DFT results

r²SCAN predicts that AuPtSc2 (P4/mmm) has a shear elastic modulus of 42.5 GPa, a Young's modulus of elasticity of 115 GPa, a Poisson's ratio (μ) of 0.35, a ρ_calc of 10.8 g cm⁻³, a bulk modulus of elasticity of 132 GPa and a universal anisotropy index (5G_V/G_R + K_V/K_R − 6) of 0.22.
r²SCAN predicts that CoHfSn (P-62m) has a shear elastic modulus of 80.1 GPa, a Young's modulus of elasticity of 204 GPa, a Poisson's ratio (μ) of 0.27, a ρ_calc of 11.4 g cm⁻³, a bulk modulus of elasticity of 149 GPa and a universal anisotropy index (5G_V/G_R + K_V/K_R − 6) of 0.83.
r²SCAN gives Rh5Ta4Zn (P4/mmm) a shear elastic modulus of 80.4 GPa, a Young's modulus of elasticity of 217 GPa, a Poisson's ratio (μ) of 0.35, a ρ_calc of 14.3 g cm⁻³, a bulk modulus of elasticity of 238 GPa and a universal anisotropy index (5G_V/G_R + K_V/K_R − 6) of 0.40.
r²SCAN gives Cu5GaPd6 (Cmmm) a shear elastic modulus of 56.3 GPa, a Young's modulus of elasticity of 152 GPa, a Poisson's ratio (μ) of 0.35, a ρ_calc of 10.6 g cm⁻³, a bulk modulus of elasticity of 174 GPa and a universal anisotropy index (5G_V/G_R + K_V/K_R − 6) of 3.0.